| Crystal | Space group | Theory | Result |
|---|---|---|---|
| SnO2 | C2/m | PET-OMAD-S (machine-learned potential) | unit cell volume (18 atoms) 254.7 Å³ |
| BiCuTiO4 | Cc | r²SCAN+rVV10 | unit cell volume (Z = 20) 1772 Å³; volume per atom 12.66 Å³ |
| Co6Ru | C2/m | PBEsol | unit cell volume 152.4 Å³; number of formula units Z 2 |
| CuMn2NbO6 | R3 | CHGNet 0.3.0 (machine-learned potential) | unit cell volume (hexagonal axes, 30 atoms) 352.9 Å³ |